WC gives L10 RhMn (P4/mmm) a total spin moment per formula unit of 0.00 μB.
DFT (LDA) gives magnesiochromite (MgCr2O4) (remark: in its own antiferromagnetic order) a total spin moment of 0.00 μB/formula unit.
DFT-r2SCAN predicts that TbRu2Si2 (I4/mmm) (remark: 4f moments left out) has a magnetic moment of 0.00 μB/formula unit.
DFT-PBEsol gives Y2FeIrGa4 (Amm2) (remark: not the ground state) a magnetic moment of 1.96 μB/formula unit.
r²SCAN+rVV10 gives Tl2Si2O7 (C2/m) a magnetic moment of 0.00 μB per formula unit.
DFT-r2SCAN gives CsRbKAs7 (P1) a magnetic moment per formula unit of 0.00 μB.
DFT-PBEsol gives Hf2CoN2 (I4/mmm) (remark: doubtful) a total magnetic moment per formula unit of 0.21 μB.
DFT-PBE predicts that MnCoB2 (P2_1/m) (remark: other calculations of this phase find no net moment) has a magnetic moment of 1.85 μB per formula unit.
PBE+U gives Ac2MgVO6 (Pmna) a total spin moment of 0.00 μB per formula unit.
HSE06+D3 predicts that HfGe2N4 (R-3m) has a magnetic moment of 0.00 μB per formula unit.
r²SCAN+U predicts that Ba2CrHfO6 (I4/mmm) has a total magnetic moment of 0.00 μB per formula unit.
r²SCAN+rVV10 gives MoFeSi (F-43m) a net magnetisation of 0.00 μB per formula unit.